First-principles data

Crystal; Symmetry; Functional; Cell volume (4 atoms) [Å³]
TiW; No. 11; r²SCAN; 64.42